Computed values

HfZrS2Se2 (P-3m1) was studied in PET-OMat-S+D3(BJ) (machine-learned potential), where its unit cell volume equals 137.7 Å³ and its number of formula units Z equals 1.
Within DFT-PBEsol, perovskite YRuO3 is found to have a volume of the conventional unit cell (20 atoms) of 223.2 Å³.
Within r²SCAN+SOC, V5Si (Cmmm) is found to have a cell volume V (Z = 2) of 156.2 Å³ and a volume per atom of 13.02 Å³.
Hf3V2S10 (C2/m) was studied in rVV10, where its unit cell volume (30 atoms) equals 628.1 Å³.